Simulation summary

r²SCAN gives Pt₄Ag₂Au₅ (P-1) a density of states at the Fermi level with spin-orbit coupling of 0.42 per eV per atom. r2SCAN+rVV10 gives LiBa2Pd4Bi3 (P-4m2) a density of states at the Fermi level with spin-orbit coupling of 0.44 per eV per atom. r²SCAN gives PbCr₅S₈ (C2/m) a density of states at the Fermi level with spin-orbit coupling of 0.21 per eV per atom. r²SCAN predicts that Mg₂TlIn (R-3m) has a density of states at the Fermi level with spin-orbit coupling of 0.35 per eV per atom. r2SCAN+rVV10 gives Ba₆AuSe₂I₃ (C2/m) a density of states at the Fermi level with spin-orbit coupling of 0.34 per eV per atom. r²SCAN gives sigma-Nb₂Pt a density of states at the Fermi level with spin-orbit coupling of 0.90 per eV per atom and a cohesive energy including spin-orbit coupling of 6.49 eV per atom. r2SCAN+U predicts that Tl₂MnCr₃F₁₂ (R-3m) has a density of states at the Fermi level with spin-orbit coupling of 0.22 per eV per atom. r²SCAN gives Sc₃Ir₂Ag (P4/mmm) a density of states at the Fermi level with spin-orbit coupling of 0.40 per eV per atom.